{"formula": "4H-SiC", "sg": "P6_3mc, hexagonal", "case": "H–H complex (H_i–H_i)", "xc": "r²SCAN", "binding energy (> 0 is attractive) for (H_i–H_i)^{2+} from H_i^{+} + H_i^{+} [eV]": -0.21, "binding energy (> 0 is attractive) for (H_i–H_i)^{0} from H_i^{-} + H_i^{+} [eV]": 1.67, "binding energy (> 0 is attractive) for (H_i–H_i)^{2-} from H_i^{-} + H_i^{-} [eV]": -0.32}